First-principles data

LuSc2S4 (C2/m) by r2SCAN+SOC → unit-cell volume 293.2 Å³, number of atoms in the cell 14
WC-type molybdenum monocarbide by SCAN → unit cell volume 20.62 Å³, number of atoms in the cell 2
Ba3Mg3Al8 (Immm) by r2SCAN → unit cell volume 712.6 Å³, number of atoms in the cell 28
Mg2AlTaN4 (Pc) by r2SCAN → volume of the unit cell (Z = 2) 198.2 Å³